{"compound": "Na(110) on TiAl-ended Ti3AlN(001) (antiperovskite structure)", "method": "r2SCAN+rVV10", "separation work [J/m²]": 1.09, "work of adhesion (lesser of the work of separation and twice the metal surface energy) [J/m²]": 0.526, "equilibrium contact angle [deg]": 0, "interface spacing [Å]": 2.84}
{"compound": "InGaN₂ (100) [wurtzite (11-20)]/Cu₂O (111) interface", "method": "r2SCAN+rVV10", "ideal work of separation (W_sep) [J/m²]": 1.81, "shortest interatomic distance across the interface [Å]": 1.84, "interface dipole [eV]": -0.760}
{"compound": "Fm-3m Li2Se(110) on Fd-3m Ge(110), fit 2", "method": "r2SCAN+rVV10", "ideal work of separation (W_sep) [J/m²]": 1.08, "shortest interatomic distance across the interface [Å]": 2.54, "interface dipole [eV]": -1.48}
{"compound": "NdOBr (001)/Ba₃V₂O₈ (0001) interface", "method": "r2SCAN+rVV10", "ideal work of separation (W_sep) [J/m²]": 0.22, "shortest interatomic distance across the interface [Å]": 3.50, "interface dipole [eV]": 0.22}
{"compound": "Rb₂PtS₂ (001)/BaSiN₂ (010) interface", "method": "r2SCAN+rVV10", "ideal work of separation (W_sep) [J/m²]": 0.829, "shortest interatomic distance across the interface [Å]": 2.83, "interface dipole [eV]": -0.731}
{"compound": "In (110)/TaC (100) interface", "method": "r2SCAN+rVV10", "ideal work of separation (W_sep) [J/m²]": 1.11, "shortest interatomic distance across the interface [Å]": 2.66, "contact potential difference Φ(In) − Φ(TaC) [eV]": 0.393}
{"compound": "NiAl (110)–OsB₂ (110) (ruthenium diboride structure) interface", "method": "r2SCAN+rVV10", "separation work [J/m²]": 3.41, "work of adhesion (lesser of the work of separation and twice the metal surface energy) [J/m²]": 3.41, "equilibrium contact angle [deg]": 45, "interface spacing [Å]": 1.60}
{"compound": "Fe(110) on HfO2(210) (polar orthorhombic hafnia structure)", "method": "r2SCAN+rVV10", "remark": "this method failed a lab check: a work of adhesion's change between two substrates", "separation work [J/m²]": 1.77, "work of adhesion (lesser of the work of separation and twice the metal surface energy) [J/m²]": 1.77, "equilibrium contact angle [deg]": 112}
{"compound": "Zr (0001)–TiSi (110) (FeB structure) interface", "method": "r2SCAN+rVV10", "remark": "this method failed its lab check", "separation work [J/m²]": 3.23, "work of adhesion (lesser of the work of separation and twice the metal surface energy) [J/m²]": 3.23}
{"compound": "P-3m1 HfSe2(0001) on R-3m RbNdS2(10-14)", "method": "r2SCAN+rVV10", "ideal work of separation (W_sep) [J/m²]": 0.29, "shortest interatomic distance across the interface [Å]": 3.41, "interface dipole [eV]": 0.41}
{"compound": "Pm-3m SrTiO3(110) on R-3 CaSnO3(10-14)", "method": "r2SCAN+rVV10", "ideal work of separation (W_sep) [J/m²]": 1.92, "shortest interatomic distance across the interface [Å]": 2.03, "interface dipole [eV]": -0.389}
{"compound": "P-62m CaAgP(10-10) on I4/mmm Cs2HgO2(001)", "method": "r2SCAN+rVV10", "ideal work of separation (W_sep) [J/m²]": 0.72, "shortest interatomic distance across the interface [Å]": 2.23, "interface dipole [eV]": 3.06}
{"compound": "Pd (111)–TiO2-terminated SrTiO₃ (001) (cubic perovskite structure) interface", "method": "r2SCAN+rVV10", "remark": "this method failed a lab check: a work of adhesion's change between two substrates", "separation work [J/m²]": 1.35, "work of adhesion (lesser of the work of separation and twice the metal surface energy) [J/m²]": 1.35, "equilibrium contact angle [deg]": 107}
{"compound": "rhombohedral InSe (0001)/In₂Se₃ (101̄0) interface", "method": "r2SCAN+rVV10", "ideal work of separation (W_sep) [J/m²]": 0.17, "shortest interatomic distance across the interface [Å]": 3.62, "interface dipole [eV]": -0.12}
{"compound": "In (001)/Pt₃Ge₂ (101) interface, coincidence cell 2", "method": "r2SCAN+rVV10", "ideal work of separation (W_sep) [J/m²]": 1.92, "shortest interatomic distance across the interface [Å]": 2.67, "contact potential difference Φ(In) − Φ(Pt₃Ge₂) [eV]": -1.10}
{"compound": "NaBr (100)/AgBr (100) interface", "method": "r2SCAN+rVV10", "ideal work of separation (W_sep) [J/m²]": 0.565, "shortest interatomic distance across the interface [Å]": 2.93, "interface dipole [eV]": -0.509}
{"compound": "Pt₂Si (112)/ZnO (112̄0) interface", "method": "r2SCAN+rVV10", "remark": "this method failed a lab check: work of separation", "ideal work of separation (W_sep) [J/m²]": 1.56}
{"compound": "W (110)–Al-terminated Ti₂AlC (0001) (211 MAX structure) interface", "method": "r2SCAN+rVV10", "separation work [J/m²]": 4.80, "work of adhesion (lesser of the work of separation and twice the metal surface energy) [J/m²]": 4.80, "equilibrium contact angle [deg]": 76.9, "interface spacing [Å]": 2.13}
{"compound": "DyNiSb (110)/GeS (100) interface", "method": "r2SCAN+rVV10", "ideal work of separation (W_sep) [J/m²]": 1.14, "shortest interatomic distance across the interface [Å]": 2.30, "interface dipole [eV]": -0.40}
{"compound": "YF₃ (010)/CuGaSe₂ (110) interface", "method": "r2SCAN+rVV10", "ideal work of separation (W_sep) [J/m²]": 0.33, "shortest interatomic distance across the interface [Å]": 1.89, "interface dipole [eV]": -0.27}
{"compound": "Fe₂O₃ (0001)/Bi₂Te₃ (0001) interface", "method": "r2SCAN+rVV10", "ideal work of separation (W_sep) [J/m²]": 0.496, "shortest interatomic distance across the interface [Å]": 2.71, "interface dipole [eV]": 0.417}
{"compound": "Sr₄As₂O (001)/CdO (100) interface", "method": "r2SCAN+rVV10", "ideal work of separation (W_sep) [J/m²]": 0.979, "shortest interatomic distance across the interface [Å]": 2.44, "interface dipole [eV]": -0.478}
{"compound": "Ag₂O₃ (110)/CaBr₂ (100) interface", "method": "r2SCAN+rVV10", "ideal work of separation (W_sep) [J/m²]": 1.30, "shortest interatomic distance across the interface [Å]": 1.89, "interface dipole [eV]": -0.52}
{"compound": "FeSe₂ (101)/cubic GeTe (100) interface", "method": "r2SCAN+rVV10", "ideal work of separation (W_sep) [J/m²]": 0.83, "shortest interatomic distance across the interface [Å]": 2.64, "interface dipole [eV]": 0.51}